DFT results

Compound  Symmetry  Theory  Wavelength (dip in reflectance) [nm]  Reflectance (dip in reflectance) [%]
GaPRu2  P4/mmm, #123  r2SCAN  700  41
Rh4SiP  R-3m  r2SCAN  610  46
PtSnTm  P-62m, #189  r2SCAN  440  40
ScZr2Ir4Zn  R-3m  r2SCAN  430  41
Co2Ni4Sc  I4/mmm, #139  r2SCAN  510  59
CoCr2Ir  P4/mmm, #123  r2SCAN  640  56
Ga4HfSc  Immm, #71  r2SCAN  570  51
AsSc3Se2  C2/m, #12  r2SCAN  650  14
CaLaZn4  F-43m, #216  r2SCAN  630  65
NSnZr2  P63/mmc, #194  r2SCAN  650  50
VMoIr2  P4/mmm  r2SCAN  690  59
FeRhRuTi  F-43m, #216  r2SCAN  400  58